compound; symmetry; case; theory; result; measured
tetragonal LiScBi intermetallic; P4/nmm, no. 129; -; r²SCAN+rVV10; "density 5.61 g/cm³; energy above competing phases 147 meV/atom; cohesive energy 3.34 eV/atom; states at Fermi level 0.44 per eV per atom"; -
orthorhombic BaYbSn intermetallic; Pnma, no. 62; -; GGA-PBE; "density 6.30 g/cm³; energy above competing phases -22 meV/atom; cohesive energy 2.89 eV/atom; states at Fermi level 0.26 per eV per atom"; -
tetragonal scandium hydride ScH; P4/nmm, no. 129; -; vdW-DF3-opt2; "density 2.89 g/cm³; energy above competing phases 64 meV/atom; states at Fermi level 0.69 per eV per atom"; -
cubic Cu5Fe3Se6Cl2; I-43m, no. 217; -; r²SCAN; "density 5.16 g/cm³; cohesive energy 3.63 eV/atom"; -
Li3Ba2Pt12Ga2; C2/m; no spin; r²SCAN; "density 13.93 g/cm³; cohesive energy 4.95 eV/atom; states at Fermi level 0.511 per eV per atom"; -
FeCo3NiAl3; R-3m; -; r²SCAN; "density 6.72 g/cm³; energy above competing phases 23 meV/atom; cohesive energy 4.76 eV/atom; states at Fermi level 0.19 per eV per atom"; -
tetragonal Rb3Mg2Cl2F9; I4/mmm, no. 139; -; r²SCAN+rVV10; "density 3.66 g/cm³; energy above competing phases 19 meV/atom; cohesive energy 3.82 eV/atom"; -
monoclinic (NH4)3Si4H8Cl3; P2, no. 3; -; r²SCAN+rVV10; "density 1.42 g/cm³; energy above competing phases 33 meV/atom; cohesive energy 3.21 eV/atom"; -
monoclinic Na5CoO4F2; C2/c, no. 15; -; r²SCAN; "density 2.94 g/cm³; energy above competing phases 45 meV/atom; cohesive energy 3.82 eV/atom"; -
α-YSF; P4/nmm, no. 129; -; r²SCAN; "density 4.77 g/cm³; cohesive energy 5.99 eV/atom"; density = 4.79 g/cm³ (tetragonal PbFCl type, X-ray density)
tetragonal cesium manganese oxide Cs3MnO4; I-42m, no. 121; -; r²SCAN+U; "density 4.50 g/cm³; energy above competing phases 67 meV/atom"; -
hexagonal LuTc2 intermetallic; P6_3/mmc, no. 194; -; r²SCAN; "density 11.65 g/cm³; cohesive energy 5.90 eV/atom; states at Fermi level 1.08 per eV per atom"; -